Simulation summary

## Ca$_{2}$RhZrO$_{6}$ (P2$_{1}$/c, no. 14), 600 K
r2SCAN results
upper cut-off frequency enclosing 50% of the integrated spectral thermal conductivity κ(ω) for 100 nm grains: 85 cm⁻¹
upper cut-off frequency enclosing 90% of the integrated spectral thermal conductivity κ(ω) for 100 nm grains: 230 cm⁻¹

## magnesium gallium sulfide (MgGa$_{2}$S$_{4}$) (I$\bar{4}$, no. 82), temperature: 300, mass of: Ga, mass: 27.0
Boltzmann equation in r2SCAN+rVV10, with Ga's mass set to 27 results
coherence fraction κ$_{C}$/(κ$_{P}$ + κ$_{C}$) at 300 K from r2SCAN BTE calculations with one element's mass modified: 1.00 %
4-phonon to total scattering rate ratio τ$_{4ph}$⁻¹/τ$_{tot}$⁻¹ for heat-carrying modes with one element's mass rescaled (phonon BTE, r2SCAN, 300 K): 7.0 %
phonon MFP at 50% κ$_{L}$ accumulation at 300 K from the r2SCAN BTE with the atomic mass of one element modified: 81.5 nm
BTE-calculated LTC along the a axis at 300 K using r2SCAN with one element assigned a different mass: 10.69 W/(m K)
b-axis lattice thermal conductivity at 300 K (BTE, r2SCAN) with the atomic mass of one element changed: 10.69 W/(m K)
lattice thermal conductivity along the c axis at 300 K (BTE, r2SCAN, one element's mass modified): 14.99 W/(m K)

## wurtzite cadmium(II) selenide, Ti-on-Cd substitution ($\mathrm{Ti_{Cd}}$)
HSE06 results
emission bandwidth at 300 K for electron capture by a center of charge +2: 0.35 eV

## Ca2Co2O5 (P2/c)
r2SCAN+U results
Co–O nearest-neighbor distance: 1.80 Å
Ca–O nearest-neighbor distance: 2.30 Å

## Al$_{4}$La (I4/mmm, no. 139)
PBEsol results
enthalpy of formation: -0.19 eV atom⁻¹
measured: Al4La (phase not stated): formation enthalpy = -42.2 kcal/mol, or -0.366 eV/atom (298 K)

## Hf0.633Ti0.367S3 (P21/m), random alloy
r2SCAN+rVV10 results
energy of mixing: 6.2 meV atom⁻¹
mixing enthalpy interaction parameter: 0.108 eV per shared site
density: 4.75 g/cm^3
relative volume of mixing ΔV$_{mix}$/V$_{Vegard}$: 0.4 %

## LaCoP2 (P4/nmm)
r2SCAN results
electric field gradient V$_{zz}$ at La: -10.4 ×10²¹ V/m²
La quadrupolar asymmetry parameter η$_{Q}$: 0.00
La NQCC (absolute value): 51.8 MHz
highest-frequency La NQR line: 11.1 MHz
electric field gradient V$_{zz}$ at Co: -1.47 ×10²¹ V/m²
Co quadrupolar asymmetry parameter η$_{Q}$: 0.01

## K4(H2P2O7)2·H2O (C2/c), interstitial Li, in the growth that favours it most
r2SCAN with HSE06 band edges results
remark: further charges may be stable
E$_{form}$ (E$_{F}$ at midgap): 1.19 eV

## Ca$_{4}$ZnFe$_{3}$Si$_{8}$O$_{24}$ (P2, no. 3)
r2SCANh results
E$_{g}$ (r2SCANh): 2.65 eV

## corundum-type vanadium trioxide, uniaxially strained by +2% along [11$\bar{2}$0]
PBEsol results
remark: doubtful
E$_{strain}$: 2.725 meV atom⁻¹
uniaxial stress (tension positive): 4.778 GPa

## Pb$_{2}$ThCl$_{8}$ (Cm, no. 8)
r2SCAN shifted to the HSE06 gap + spin-orbit coupling results
refractive index at 589 nm normal to the ab plane: 2.03
RI at 589 nm (along a): 2.18
refractive index n$_{b}$ at 589 nm: 2.26

## Ca$_{2}$Y$_{2}$Au$_{3}$ (R$\bar{3}$m, no. 166)
r2SCAN results
product of resistivity and electron mean free path along the least favourable axis: 23.2 ×10⁻¹⁶ Ω m²